Sr$_3$LaMnCrO$_8$ [Amm2, #38] by hybrid DFT (HSE06) → calculated smallest direct band-gap energy E$_g$,dir 3.60 eV
Pt7Al [Fm-3m] by hybrid DFT (HSE06) (remark: doubtful: it includes the strain energy of another functional's geometry) → ΔE$_f$ -0.41 eV atom⁻¹
Sc$_2$Pt [Pnma, #62] by DFT (r2SCAN) → Fermi-surface rms of the electron group velocity 0.19 ×10⁶ m/s, logarithmic average phonon frequency ω$_{log}$ 12 meV, Allen–Dynes root-mean-square phonon frequency ω$_2$ 17 meV, electron-phonon coupling constant λ times mean square phonon energy 140 meV², phonon energy ħω where cumulative λ(ω) reaches λ/2 12 meV, phonon cutoff energy 33 meV
KNH$_2$SeO$_3$ [P2$_1$/c, #14] by r2SCAN+rVV10 → effective mass of electrons in the layer plane 0.61 m_e, m$_e$* (DOS) 0.58 m_e, electron effective density of states (Nc) at 300 K 1.1e+19 per cm³, ΔE to next CB 1.15 eV, effective mass of holes 15 m_e, intralayer hole effective mass 14 m_e
c-In$_2$O$_3$, nitrogen–germanium complex (N$_{O}$–Ge$_{In}$) by hybrid DFT (HSE06) (remark: the host may rearrange around Ge_In–N_O(+5); Ge_In–N_O(+5) may not be converged) → metastable transition level ε(5+/4+) measured from the VBM 0.70 eV, metastable transition level ε(5+/4+) measured down from the CBM 1.90 eV
PrGa2Al2 [I4/mmm] by DFT (r2SCAN) → principal component of the electric field gradient at the gallium site 2.54 ×10²¹ V/m², asymmetry parameter of the electric field gradient at Ga 0.00, Ga quadrupolar coupling magnitude 10.5 MHz, highest NQR transition frequency for Ga 5.25 MHz, principal component of the electric field gradient at the aluminum site -1.05 ×10²¹ V/m², asymmetry parameter of the electric field gradient at Al 0.00
rock salt CdS [Fm$\bar{3}$m, #225], under biaxial strain of +3.6% in the (111) plane, other dimensions fixed by DFT (r2SCAN) → ΔE vs. the undeformed cell 26.91 meV/atom, half-trace of the in-plane stress tensor (compression negative) 5.809 GPa
Hf$_3$B$_4$ [Immm, #71] by PET-OMat-S (machine-learned potential) → lowest ω$_{opt}$(Γ) (< 0 if imaginary) 139.6 cm⁻¹
Fm-3m YSb(100) on R-3 Y6WO12(01-12) by r2SCAN+rVV10 (remark: this method failed a lab check: work of separation) → separation work 1.09 J/m^2
Pt$_5$InAs [P4/mmm, #123] by DFT (r2SCAN) → G-modulus 66.0 GPa, E-modulus 179 GPa, negative ratio of transverse to axial strain 0.36, mass density 16.8 g/cm^3, K 210 GPa, universal elastic anisotropy (A$_U$) 0.35
ordered InP$_{0.5}$Sb$_{0.5}$ [Cm, #8] by hybrid DFT (HSE06) → V/N 30.0 A^3/atom
Y$_5$PtZn$_4$ (101) [P4/mmm, #123], 13.8 Å slab by AM05 → D(E) averaged from about 0.2 eV below to about 0.2 eV above E$_F$ 0.995 states/eV per atom
ZnMnSn$_2$O$_6$ [R3, #146], absolute temperature 600 K by r2SCAN+U → median MFP of heat-carrying phonons 21 nm, κ-weighted median phonon speed 3.1 km s⁻¹, thermal-conductivity-weighted median phonon lifetime 4.9 ps
La$_2$Ag$_2$Zn [C2/m, #12] by DFT (r2SCAN) → Drude plasma energy ħΩ_p 2.57 eV, square root of the mean-square Fermi velocity 2.61 ×10⁵ m/s, resistivity–mean free path product (ρλ) 21.7 ×10⁻¹⁶ Ω m², minimum plasma energy ħω_p 2.23 eV, plasma frequency along the direction where it is highest 2.78 eV, best-axis ρλ 19.5 ×10⁻¹⁶ Ω m²
Mg$_2$Cd$_3$S$_4$Se (010) [Imm2, #44], 8.2 Å slab by DFT (PBEsol) → calculated band gap 1.87 eV
non-crystalline Si–Sb–Te–S (16 at.% Si, 12 at.% Sb, 49 at.% Te and 23 at.% S) by r2SCAN with HSE06's shift (remark: a learned potential made the glass; this method failed a lab check: Tauc gap, between like materials) → calculated E$_{Tauc}$ 1.035 eV
Ba2PdPt4Sb3 [P-4m2] by DFT (r2SCAN) → small-sphere absorption in water over the 400–700 nm range 21 μm²/μm³, small-sphere absorption in water over the 700–1350 nm range 8.6 μm²/μm³
Cr$_3$Pt [Pm$\bar{3}$n, #223] by DFT (r2SCAN) → mass density 10.45 g/cm^3, decomposition energy (negative if stable) 93 meV/atom, cohesive energy (E$_{coh}$) 4.18 eV atom⁻¹, total DOS at the Fermi energy 0.59 per eV per atom
SrCaTi$_2$N$_4$ [P4mm, #99] by DFT (r2SCAN) (remark: without LO-TO splitting) → highest-frequency Γ mode without LO–TO splitting 836 cm⁻¹
SrBi$_2$Te$_4$ [R$\bar{3}$m, #166] by r2SCAN+rVV10 → F$_{vib}$(50 K) 14 meV/atom, F$_{vib}$(100 K) 5 meV/atom, F$_{vib}$(200 K) -28 meV/atom, F$_{vib}$(298 K) -73 meV/atom, F$_{vib}$(600 K) -256 meV/atom, F$_{vib}$(1000 K) -559 meV/atom
BaSrMg$_2$P$_2$H$_2$ [P3m1, #156], periodic 2/2 multilayer by hybrid DFT (HSE06) → mass density 3.502 g/cm^3, average nearest-neighbour interatomic distance 2.245 Å, cell parameter a 4.353 Å, lattice constant c 19.51 Å, mean bond length at the Ba site for 3-fold coordination 2.551 Å, mean bond length at the Sr site for 3-fold coordination 2.529 Å
TlAgCdS$_2$ [P2/c, #13] by HLE17 → hole eff. mass (directional harmonic avg.) 1.093 m_e
cubic La$_2$O$_3$ [Ia$\bar{3}$, #206], zirconium atom occupying a lanthanum lattice site, 8a site at (0, 0, 0) by r2SCAN with HSE06 band edges → zero-phonon line (ZPL) for hole capture at q = 0 4.37 eV, lattice reorganization energy λ (h⁺ capture, initial q = 0) 0.83 eV, average phonon energy ⟨ħω⟩ for hole trapping at a defect of charge 0 47 meV, lower-bound estimate of the Huang–Rhys parameter S for hole trapping in charge state 0 17.8, peak photon energy emitted if hole capture by the 0 charge state is radiative 3.54 eV
HgCN$_2$ [P2$_1$/c, #14] by r2SCAN+rVV10 → calculated minimum vertical band gap in the presence of SOC 2.38 eV
CaPtPb$_2$O$_6$ [Cmmm, #65], +3% uniaxial deformation along [100] by DFT (PBEsol) → lowest ω$_{opt}$(Γ) (< 0 if imaginary) 56.54 cm⁻¹
Cs$_2$CaEuBi$_2$ [P$\bar{4}$m2, #115] by r2SCAN+rVV10 shifted to the HSE06 gap → real part of the refractive index at 589 nm with the electric field perpendicular to c 2.77, refractive index at 589 nm for light polarized along c 2.69
HfSTe [P2/m, #10], sheet, 4 layers thick by BEEF-vdW → cleavage energy 0.22 J/m^2
Pd$_5$GeSb [P4/mmm, #123] by DFT (r2SCAN) → Sb quadrupolar coupling magnitude 34.0 MHz, highest NQR transition frequency for Sb 10.2 MHz
V$_2$NiPd$_8$ [C2/m, #12] by r2SCAN+SOC → spin-only saturation magnetization μ₀M_s 0.18 T
Mg$_3$Mo$_2$O$_8$(OH)$_2$ [P2$_1$/c, #14] by DFT (r2SCAN) → principal component of the electric field gradient at the molybdenum site -4.13 ×10²¹ V/m², asymmetry parameter of the electric field gradient at Mo 0.68, Mo quadrupolar coupling magnitude 2.20 MHz, highest NQR transition frequency for Mo 0.613 MHz, principal component of the electric field gradient at the hydrogen site 4.18 ×10²¹ V/m², asymmetry parameter of the electric field gradient at H 0.01
GdFeCoSi$_2$ [I$\bar{4}$m2, #119] by hybrid DFT (HSE06) → calculated band gap 0.00 eV
SrRh2Ga2B [P4/mmm] by DFT (r2SCAN) → Im ε$_{inter}$ at ħω = 3 eV 12, Im ε$_{inter}$ at ħω = 5 eV 6.7